DFT results

When CoRu₃Zr₄ (P4/mmm, no. 123) is calculated with r²SCAN, the EFG Vzz (Co) is 0.45 ×10²¹ V/m², the EFG asymmetry parameter η at the Co site is 0.00, the Co quadrupolar coupling constant CQ (absolute value) is 4.52 MHz and the highest NQR transition frequency for Co is 0.970 MHz.

We ran r²SCAN on κ-Hf₉SV₄ and found that its EFG Vzz (S) is -3.17 ×10²¹ V/m², its EFG asymmetry parameter η at the S site is 0.00, its S quadrupolar coupling constant CQ (absolute value) is 5.33 MHz and its highest NQR transition frequency for S is 2.66 MHz.

We ran r²SCAN on BaCuP₂Zn (C2/m, no. 12) and found that its EFG Vzz (Ba) is 10.4 ×10²¹ V/m², its EFG asymmetry parameter η at the Ba site is 0.55, its Ba quadrupolar coupling constant CQ (absolute value) is 59.2 MHz, its highest NQR transition frequency for Ba is 31.1 MHz, its EFG Vzz (Cu) is 2.74 ×10²¹ V/m² and its EFG asymmetry parameter η at the Cu site is 0.12.

When ScTiAs2 (R-3m) is calculated with r²SCAN, the EFG Vzz (Sc) is 0.43 ×10²¹ V/m², the EFG asymmetry parameter η at the Sc site is 0.00, the Sc quadrupolar coupling constant CQ (absolute value) is 2.29 MHz, the highest NQR transition frequency for Sc is 0.491 MHz, the EFG Vzz (Ti) is -1.11 ×10²¹ V/m² and the EFG asymmetry parameter η at the Ti site is 0.00.

When BaPdPtSn₂ (I-4m2, no. 119) is calculated with r²SCAN, the EFG Vzz (Ba) is -6.53 ×10²¹ V/m², the EFG asymmetry parameter η at the Ba site is 0.00, the Ba quadrupolar coupling constant CQ (absolute value) is 37.2 MHz, the highest NQR transition frequency for Ba is 18.6 MHz, the EFG Vzz (Pd) is 2.58 ×10²¹ V/m² and the EFG asymmetry parameter η at the Pd site is 0.00.

We ran r2SCAN+rVV10 on PaSnBr6 (C2/m) and found that its EFG Vzz (Sn) is 4.61 ×10²¹ V/m² and its EFG asymmetry parameter η at the Sn site is 0.48.

When GaHf₄Pd (P4/mcc, no. 124) is calculated with r²SCAN, the EFG Vzz (Hf) is 9.45 ×10²¹ V/m², the EFG asymmetry parameter η at the Hf site is 0.29, the Hf quadrupolar coupling constant CQ (absolute value) is 770 MHz, the highest NQR transition frequency for Hf is 164 MHz, the EFG Vzz (Pd) is -5.76 ×10²¹ V/m² and the EFG asymmetry parameter η at the Pd site is 0.00.

We ran r²SCAN on RaAuF6 (P-1) and found that its EFG Vzz (Ra) is -19.2 ×10²¹ V/m² and its EFG asymmetry parameter η at the Ra site is 0.39.

We ran r2SCAN+rVV10 on C₁₆H₁₄BrCuN₂O (P-1, no. 2) and found that its EFG Vzz (Cu) is -5.06 ×10²¹ V/m², its EFG asymmetry parameter η at the Cu site is 0.39, its Cu quadrupolar coupling constant CQ (absolute value) is 26.9 MHz, its highest NQR transition frequency for Cu is 13.8 MHz, its EFG Vzz (O) is -12.8 ×10²¹ V/m² and its EFG asymmetry parameter η at the O site is 0.31.

We ran r²SCAN on AsAu₂Ba₂Sn (P-6m2, no. 187) and found that its EFG Vzz (Ba) is -3.74 ×10²¹ V/m², its EFG asymmetry parameter η at the Ba site is 0.00, its Ba quadrupolar coupling constant CQ (absolute value) is 21.3 MHz, its highest NQR transition frequency for Ba is 10.7 MHz, its EFG Vzz (Sn) is -9.45 ×10²¹ V/m² and its EFG asymmetry parameter η at the Sn site is 0.00.

We ran r²SCAN on As₃BaNi₄ (P4/mmm, no. 123) and found that its EFG Vzz (Ba) is -8.21 ×10²¹ V/m², its EFG asymmetry parameter η at the Ba site is 0.00, its Ba quadrupolar coupling constant CQ (absolute value) is 46.9 MHz, its highest NQR transition frequency for Ba is 23.4 MHz, its EFG Vzz (Ni) is -1.30 ×10²¹ V/m² and its EFG asymmetry parameter η at the Ni site is 0.27.

We ran r2SCAN+rVV10 on Br₆KNa₃Rb₂ (C2/m, no. 12) and found that its EFG Vzz (Rb) is -2.92 ×10²¹ V/m², its EFG asymmetry parameter η at the Rb site is 0.16, its Rb quadrupolar coupling constant CQ (absolute value) is 9.41 MHz, its highest NQR transition frequency for Rb is 4.73 MHz, its EFG Vzz (K) is -1.01 ×10²¹ V/m² and its EFG asymmetry parameter η at the K site is 0.32.

When CrGaNa₂O₄ (P2/m, no. 10) is calculated with r2SCAN+U, the EFG Vzz (Ga) is 2.31 ×10²¹ V/m², the EFG asymmetry parameter η at the Ga site is 0.03, the Ga quadrupolar coupling constant CQ (absolute value) is 9.54 MHz, the highest NQR transition frequency for Ga is 4.77 MHz, the EFG Vzz (Cr) is 0.91 ×10²¹ V/m² and the EFG asymmetry parameter η at the Cr site is 0.43.

We ran r²SCAN on Lu₁₅O₂₄Zr (C2, no. 5) and found that its EFG Vzz (Zr) is -7.53 ×10²¹ V/m², its EFG asymmetry parameter η at the Zr site is 0.34, its Zr quadrupolar coupling constant CQ (absolute value) is 32.1 MHz and its highest NQR transition frequency for Zr is 9.41 MHz.

When CsTl2MnCl5 (I4/mcm) is calculated with r2SCAN+U+rVV10, the EFG Vzz (Cs) is -1.70 ×10²¹ V/m², the EFG asymmetry parameter η at the Cs site is 0.00, the Cs quadrupolar coupling constant CQ (absolute value) is 0.141 MHz, the highest NQR transition frequency for Cs is 0.030 MHz, the EFG Vzz (Tl) is -8.04 ×10²¹ V/m² and the EFG asymmetry parameter η at the Tl site is 0.38.

When AgCl₄Cu₂K (I222, no. 23) is calculated with r2SCAN+rVV10, the EFG Vzz (Cu) is -7.86 ×10²¹ V/m², the EFG asymmetry parameter η at the Cu site is 0.32, the Cu quadrupolar coupling constant CQ (absolute value) is 41.8 MHz, the highest NQR transition frequency for Cu is 21.3 MHz, the EFG Vzz (Cl) is 7.81 ×10²¹ V/m² and the EFG asymmetry parameter η at the Cl site is 0.89.

We ran r²SCAN on ScHf2Ni4Ge4 (Immm) and found that its EFG Vzz (Sc) is -0.58 ×10²¹ V/m², its EFG asymmetry parameter η at the Sc site is 0.08, its Sc quadrupolar coupling constant CQ (absolute value) is 3.09 MHz, its highest NQR transition frequency for Sc is 0.661 MHz, its EFG Vzz (Hf) is -10.5 ×10²¹ V/m² and its EFG asymmetry parameter η at the Hf site is 0.70.

When Cl₆CsNaPu (P-31c, no. 163) is calculated with r2SCAN+U, the EFG Vzz (Cs) is -3.78 ×10²¹ V/m², the EFG asymmetry parameter η at the Cs site is 0.22, the Cs quadrupolar coupling constant CQ (absolute value) is 0.314 MHz, the highest NQR transition frequency for Cs is 0.067 MHz, the EFG Vzz (Na) is 0.161 ×10²¹ V/m² and the EFG asymmetry parameter η at the Na site is 0.79.

When CuOSSb (Pbcm, no. 57) is calculated with r²SCAN, the EFG Vzz (Cu) is 7.31 ×10²¹ V/m², the EFG asymmetry parameter η at the Cu site is 0.52, the Cu quadrupolar coupling constant CQ (absolute value) is 38.9 MHz, the highest NQR transition frequency for Cu is 20.3 MHz, the EFG Vzz (O) is -8.24 ×10²¹ V/m² and the EFG asymmetry parameter η at the O site is 0.65.

When SbSe₄SiTl (P2₁/m, no. 11) is calculated with r2SCAN+rVV10, the EFG Vzz (Si) is -1.58 ×10²¹ V/m² and the EFG asymmetry parameter η at the Si site is 0.30.

We ran r²SCAN on AgMg₃Y₂ (Pmm2, no. 25) and found that its EFG Vzz (Ag) is 8.75 ×10²¹ V/m² and its EFG asymmetry parameter η at the Ag site is 0.27.

When CdClO₄Tc (C2/m, no. 12) is calculated with r²SCAN, the EFG Vzz (Cd) is 5.35 ×10²¹ V/m², the EFG asymmetry parameter η at the Cd site is 0.34, the EFG Vzz (Tc) is 0.83 ×10²¹ V/m², the EFG asymmetry parameter η at the Tc site is 0.59, the Tc quadrupolar coupling constant CQ (absolute value) is 2.58 MHz and the highest NQR transition frequency for Tc is 0.418 MHz.

When Ca2La2RhPt2 (C2/m) is calculated with r²SCAN, the EFG Vzz (Ca) is -3.23 ×10²¹ V/m², the EFG asymmetry parameter η at the Ca site is 0.15, the Ca quadrupolar coupling constant CQ (absolute value) is 3.18 MHz, the highest NQR transition frequency for Ca is 0.680 MHz and the EFG asymmetry parameter η at the La site is 0.01.

We ran r2SCAN+rVV10 on ScSe₃Si (R-3, no. 148) and found that its EFG Vzz (Sc) is -0.96 ×10²¹ V/m², its EFG asymmetry parameter η at the Sc site is 0.00, its Sc quadrupolar coupling constant CQ (absolute value) is 5.08 MHz, its highest NQR transition frequency for Sc is 1.09 MHz, its EFG Vzz (Si) is -3.61 ×10²¹ V/m² and its EFG asymmetry parameter η at the Si site is 0.00.

We ran r²SCAN on N₃O₂Ti₈ (C2/m, no. 12) and found that its EFG Vzz (O) is 0.63 ×10²¹ V/m², its EFG asymmetry parameter η at the O site is 0.45, its O quadrupolar coupling constant CQ (absolute value) is 0.392 MHz and its highest NQR transition frequency for O is 0.113 MHz.

We ran r²SCAN on F₂O₉Pb₂Ti₄ (C2/m, no. 12) and found that its EFG Vzz (Pb) is 9.48 ×10²¹ V/m², its EFG asymmetry parameter η at the Pb site is 0.58, its EFG Vzz (F) is 3.19 ×10²¹ V/m² and its EFG asymmetry parameter η at the F site is 0.40.

We ran r2SCAN+rVV10 on Tl5In2GaSe8 (P-42m) and found that its EFG Vzz (Ga) is -1.82 ×10²¹ V/m², its EFG asymmetry parameter η at the Ga site is 0.00, its Ga quadrupolar coupling constant CQ (absolute value) is 7.53 MHz and its highest NQR transition frequency for Ga is 3.76 MHz.

We ran r2SCAN+rVV10 on FrLa2CuS4 (Cmcm) and found that its EFG Vzz (Cu) is -2.26 ×10²¹ V/m², its EFG asymmetry parameter η at the Cu site is 0.09, its Cu quadrupolar coupling constant CQ (absolute value) is 12.0 MHz and its highest NQR transition frequency for Cu is 6.03 MHz.

When Ba5Ta2O9(O2) (C2/c) is calculated with r²SCAN, the EFG Vzz (Ta) is -4.96 ×10²¹ V/m², the EFG asymmetry parameter η at the Ta site is 0.51, the Ta quadrupolar coupling constant CQ (absolute value) is 380 MHz and the highest NQR transition frequency for Ta is 79.3 MHz.

We ran r²SCAN on GeRh₂Sr₂ (C2/c, no. 15) and found that its EFG Vzz (Sr) is 8.75 ×10²¹ V/m², its EFG asymmetry parameter η at the Sr site is 1, its Sr quadrupolar coupling constant CQ (absolute value) is 64.5 MHz, its highest NQR transition frequency for Sr is 9.83 MHz, its EFG Vzz (Rh) is -9.60 ×10²¹ V/m² and its EFG asymmetry parameter η at the Rh site is 0.34.

When Cl₈Fe₂SrTl (C2/m, no. 12) is calculated with r2SCAN+U+rVV10, the EFG Vzz (Fe) is 12.0 ×10²¹ V/m² and the EFG asymmetry parameter η at the Fe site is 0.27.

When Ag₂AsS₄Sr (I222, no. 23) is calculated with r²SCAN, the EFG Vzz (As) is 1.37 ×10²¹ V/m², the EFG asymmetry parameter η at the As site is 0.61, the As quadrupolar coupling constant CQ (absolute value) is 10.3 MHz, the highest NQR transition frequency for As is 5.45 MHz, the EFG Vzz (S) is 13.7 ×10²¹ V/m² and the EFG asymmetry parameter η at the S site is 0.59.